DFT results

When 2H-molybdenum disulfide is calculated with Meep, on r2SCAN+rVV10 with the gap of HSE06, the wire grid polarizer contrast ratio at 365 nm is 52.4 dB and the transmission of the wire grid at 365 nm is 59 %.
When LaZnSn in P63/mmc is calculated with Meep, on r2SCAN, the wire grid polarizer contrast ratio at 365 nm is 28.2 dB and the transmission of the wire grid at 365 nm is 66 %.
We ran Meep, on r2SCAN on orthorhombic Ho₃PS₂ in Immm and found that its wire grid polarizer contrast ratio at 365 nm is 9.0 dB and its transmission of the wire grid at 365 nm is 77 %.
When hübnerite (manganese tungstate) is calculated with Meep, on r2SCAN+U with the gap of HSE06, the wire grid polarizer contrast ratio at 365 nm is 2.0 dB and the transmission of the wire grid at 365 nm is 93 %.